{"compound": "hexagonal ZrAuGa", "space_group": "P-6m2, No. 187", "system": "(0001) facet, terminated by a half-occupied layer of Zr, with Au beneath", "method": "r²SCAN", "work function [eV]": 2.90}
{"compound": "Ti2ZnN MAX phase", "system": "(10-11) facet, N-terminated, with Zn beneath", "method": "r²SCAN", "work function [eV]": 4.08}